Simulation summary

With DFT (LDA), we obtain for a neutral Sr interstitial (Sr_{i}) in cubic ordered Ba0.5Sr0.5Mg2 (F-43m, cubic) (24-atom cell, from the pure elements) (remark: doubtful: it includes the strain energy of another functional's geometry) a ΔE_f of 1.8 eV.

Calculations on an O atom occupying a Cl lattice site (O_{Cl}) in monoclinic Sr2CN2Cl2 (C2/m, monoclinic) with r2SCAN with HSE06 band edges yield a zero-phonon line for electron capture in charge state 0 of 4.20 eV, a lattice relaxation energy for electron capture by the 0 charge state of 1.81 eV, a mean phonon energy ħω for electron capture at q = 0 of 23 meV, a Huang–Rhys factor (lower bound) for electron capture in the 0 charge state of 78.2 and a PL band maximum ħω_max for radiative capture of a CBM electron in charge state 0 of 2.39 eV.

Calculations on tetragonal ZnAuLa6 (I4/mmm, tetragonal) with DFT-r2SCAN yield a net magnetization of 0.0 μB/atom.

With DFT-r2SCAN, we obtain for hexagonal Ta3RhS6 (P6322, hexagonal) a Rh–S nearest-neighbor distance of 2.42 angstrom and a Ta–S nearest-neighbor distance of 2.45 angstrom.

With DFT-r2SCAN, we obtain for orthorhombic AlGa2Ag3 (Pmmn, orthorhombic) an imaginary part of the interband dielectric function at 0.5 eV of 91, an imaginary part of the interband dielectric function at 0.75 eV of 59, an imaginary part of the interband dielectric function at 1 eV of 56, an imaginary part of the interband dielectric function at 1.25 eV of 55, an imaginary part of the interband dielectric function at 1.5 eV of 42 and an imaginary part of the interband dielectric function at 2 eV of 24.

Calculations on triclinic C19H14F3N3 (P-1, triclinic) with r2SCAN+rVV10 yield a calculated bandgap energy of 2.2 eV.

With DFT-r2SCAN, we obtain for Mg3Sb2 (P-3m1) a lowest optical phonon frequency at Γ (imaginary shown as negative) of 77.37 cm⁻¹.

Calculations on trigonal BiPdBaO6 (P312, trigonal) with MACE-MPA-0 (machine-learned potential) yield a compression modulus of 74 GPa.

With DFT-r2SCAN, we obtain for the (0001) trigonal V2ZrBaO8 surface (P-3m1, trigonal) (outermost layer half a plane of Ba, subsurface O) a displacement of surface barium atoms away from the middle of the slab of -0.29 angstrom.

Calculations on orthorhombic Hf3C2N (Immm, orthorhombic) (spin-orbit: if heavy) with Ziman's formula (on r2SCAN's electron-phonon coupling, with PBEsol's spin-orbit correction) yield a r2SCAN phonon-limited temperature coefficient of resistivity α at 300 K with any correction for spin-orbit coupling of 0.478 % per K.

With r2SCAN + SOC, we obtain for n-type conduction in orthorhombic LiGeNbO5 (Pnma, orthorhombic) a Seebeck coefficient S at T = 900 K and doping concentration 1e+18 cm⁻³ of -825 μV/K, a Seebeck coefficient S at T = 900 K and doping concentration 1e+19 cm⁻³ of -626 μV/K, a Seebeck coefficient S at T = 900 K and doping concentration 1e+20 cm⁻³ of -428 μV/K and a Seebeck coefficient S at T = 900 K and doping concentration 1e+21 cm⁻³ of -234 μV/K.

With DFT-r2SCAN, we obtain for Sc5Nb (Cmmm) an imaginary part of the interband dielectric function at 0.5 eV of 73, an imaginary part of the interband dielectric function at 0.75 eV of 58, an imaginary part of the interband dielectric function at 1 eV of 45, an imaginary part of the interband dielectric function at 1.25 eV of 32, an imaginary part of the interband dielectric function at 1.5 eV of 25 and an imaginary part of the interband dielectric function at 2 eV of 15.

Calculations on monoclinic RhPdSe4 (P2/m, monoclinic) with r2SCAN+rVV10 yield a ⟨V_Bader⟩(Pd) of 15.8 Å3, a ⟨V_Bader⟩(Rh) of 15.3 Å3 and a ⟨V_Bader⟩(Se) of 21.7 Å3.

With DFT-r2SCAN, we obtain for tetragonal Rh2NdGe2 (I4/mmm, tetragonal) an imaginary part of the interband dielectric function at 0.5 eV of 49, an imaginary part of the interband dielectric function at 0.75 eV of 34, an imaginary part of the interband dielectric function at 1 eV of 29, an imaginary part of the interband dielectric function at 1.25 eV of 23, an imaginary part of the interband dielectric function at 1.5 eV of 18 and an imaginary part of the interband dielectric function at 2 eV of 15.

Calculations on cubic IrKCs2F6 (Fm-3m, cubic) with DFT-HSE06 yield a calculated minimum vertical gap between the valence and conduction bands of 4.70 eV, a calculated E_g^SOC of 4.38 eV and a calculated minimum direct band gap with spin-orbit coupling of 4.38 eV.

Calculations on orthorhombic PdGeS (Pca21, orthorhombic) with DFT-HSE06 yield a calculated minimum vertical gap between the valence and conduction bands of 0.91 eV and a calculated E_g^SOC of 0.46 eV.

Calculations on trigonal Sn2AgAu2 (P-3m1, trigonal) with DFT-r2SCAN yield an average volume per atom of 22 Å³ per atom.

Calculations on C12H8FeN2 (P21/m) with DFT-HSE06 yield a calculated bandgap energy of 4.4 eV.

With DFT-HSE06, we obtain for hexagonal MgCN2 (P63/mmc, hexagonal) (+1.5% shear strain between [1-100] and [11-20]) a calculated bandgap energy of 4.9 eV.

Calculations on Pb3CdI8 (P3m1) with DFT-HSE06 yield a calculated bandgap energy of 1.9 eV.

With AM05, we obtain for the (100) surface of LaZrSi (P4/nmm) (8.5 Å film) a near-Fermi-level density of states (DOS, window half-width ≈ 0.2 eV) of 0.988 states/eV per atom.

Calculations on monoclinic Ta2Ba2S7 (C2/m, monoclinic) with r2SCAN+rVV10 yield an electron band mass of 1.50 m0.

With DFT-r2SCAN, we obtain for orthorhombic CuPdLa2Ge4 (Amm2, orthorhombic) an elastic constant C11 of 139 GPa, an elastic constant C12 of 58.5 GPa, an elastic constant C13 of 80.3 GPa, an elastic constant C22 of 128 GPa, an elastic constant C23 of 69.7 GPa and an elastic constant C33 of 156 GPa.

Calculations on orthorhombic CoTmO3 with G₀W₀@r2SCAN (remark: 4f levels left out) yield a smallest vertical quasi-particle gap at the G₀W₀ level with an r²SCAN reference of 1.73 eV and an energy difference between the lowest direct and fundamental quasiparticle gaps (G₀W₀, r²SCAN starting point) of 0.00 eV.